Computed values

Zn7Nb2N8 in F-43m | PBEsol | mean linear thermal expansion coefficient at 300 K (full QHA, PBEsol) 6.2 ×10⁻⁶ K⁻¹ | degree of compensation of positive thermal expansion by NTE modes at T = 300 K, calculated with PBEsol 6 %
Mg₂PdSr in #63 | r2SCAN | solar absorptance of a flat surface 28 % | −ε′/ε″ (300 nm) 0.86 | R(300 nm) 51 % | T_vis (daylight, 10 nm thick film) 45 %